Computed values

DFT-r2SCAN predicts that LaMnSi3 in Fmm2 has a unit cell volume (Z = 4) of 350.1 Å³ and a volume per atom of 17.51 Å³.
PBE+rVV10L predicts that 1T-tin diselenide has a unit cell volume (Z = 1) of 80.30 Å³.
BEEF-vdW gives Na2BrCl in Cmmm a unit cell volume of 549.3 Å³ and a number of atoms in the cell of 16.
DFT-r2SCAN predicts that BiTaO3S in Cmcm has a unit cell volume of 437.0 Å³ and a number of atoms in the cell of 24.
r²SCAN+rVV10 gives Ag2TeSe2 in Cmc21 a unit cell volume of 532.8 Å³, a number of atoms in the cell of 20 and a volume per atom of 26.64 Å³.
DFT-PBEsol gives L12 NiAu3 a unit cell volume of 62.58 Å³, a number of atoms in the cell of 4 and a volume per atom of 15.64 Å³.
rSCAN predicts that tetragonal SrC2 in I4/mmm has a unit cell volume of 114.0 Å³ and a number of formula units Z of 2.
DFT-r2SCAN gives MnPt3 in P63/mmc a unit cell volume (8 atoms) of 120.5 Å³.
CHGNet 0.3.0 (machine-learned potential) predicts that rock-salt magnesium oxide has a unit cell volume (Z = 4) of 77.13 Å³ and a volume per atom of 9.642 Å³.
DFT-r2SCAN gives CrIrPd6 in P4/mmm (remark: doubtful) a unit cell volume of 118.2 Å³, a number of formula units Z of 1 and a volume per atom of 14.78 Å³.
DFT-PBEsol gives ZrN (zirconium nitride) in P-62m a unit cell volume (Z = 3) of 77.32 Å³ and a volume per atom of 12.89 Å³.
DFT-PBEsol predicts that La4PS7 in P-4m2 has a unit cell volume (12 atoms) of 260.4 Å³.
AM05 predicts that Sn2SSe in R-3m has a unit cell volume (hexagonal axes) of 308.7 Å³, a number of formula units Z of 3 and a volume per atom of 25.73 Å³.
DFT-r2SCAN predicts that Sr2Mg2SiGe in P21/m has a unit cell volume of 312.0 Å³, a number of atoms in the cell of 12 and a volume per atom of 26.00 Å³.
DFT-r2SCAN gives Ag2CuPO4 in P1 a unit cell volume (8 atoms) of 101.8 Å³.
DFT (LDA) predicts that CoNiSn2 in P4/mmm has a unit cell volume of 59.04 Å³ and a number of formula units Z of 1.
HSE06+D3(BJ) gives As2Sb2S3Te3 in R-3m a unit cell volume (hexagonal axes) of 718.2 Å³ and a number of formula units Z of 3.
DFT-r2SCAN gives Ca10Ge16B6O51 in Pba2 a unit cell volume of 1884 Å³ and a number of atoms in the cell of 166.
PET-OMat-S (machine-learned potential) gives AuSbTe in C2/m a unit cell volume (Z = 4) of 344.9 Å³.
DFT-r2SCAN gives Ta3TiW2Pt2 in I4mm a unit cell volume (Z = 2) of 263.9 Å³ and a volume per atom of 16.50 Å³.
DFT-PBE gives Mn2PF in R-3m a unit cell volume (hexagonal axes, Z = 3) of 179.1 Å³ and a volume per atom of 14.93 Å³.
DFT-r2SCAN gives CeRu2Si2 in I4/mmm a unit cell volume of 171.5 Å³ and a number of formula units Z of 2.
r²SCAN+rVV10 predicts that Tl3Br7F in Cm has a unit cell volume (22 atoms) of 675.6 Å³ and a volume per atom of 30.71 Å³.
DFT-r2SCAN gives Ca2PtGe2 in C2/m a unit cell volume of 433.6 Å³ and a number of formula units Z of 4.
SCAN+rVV10 gives Zn3SiO2F6 in P-3m1 a unit cell volume of 143.3 Å³, a number of atoms in the cell of 12 and a volume per atom of 11.94 Å³.
r²SCAN+D3(BJ) predicts that HfSn3S8 in P-3m1 has a unit cell volume (Z = 1) of 275.8 Å³.
DFT-r2SCAN gives V6W in P-1 a unit cell volume (7 atoms) of 95.76 Å³.
PET-OMat-S (machine-learned potential) predicts that Ag3Br2Cl3 in Cm has a unit cell volume of 453.6 Å³ and a number of atoms in the cell of 16.
r²SCAN+D4 predicts that COS (carbonyl sulfide) in R3m has a unit cell volume (hexagonal axes, 9 atoms) of 183.5 Å³.
r²SCAN+rVV10 gives RbYCl4 in C2/c a unit cell volume (Z = 4) of 753.1 Å³ and a volume per atom of 31.38 Å³.
DFT-r2SCAN predicts that Li2BeTiO4 in Pc has a unit cell volume of 155.0 Å³ and a number of atoms in the cell of 16.
r²SCAN+rVV10 gives InV2Cl6 in P2/m a unit cell volume of 460.1 Å³, a number of atoms in the cell of 18 and a volume per atom of 25.56 Å³.